{"formula": "monoclinic TiZrSe2Te2", "sg": "C2/m", "xc": "HSE06+D3(BJ)", "unit-cell volume [Å³]": 290.4, "number of formula units Z": 2}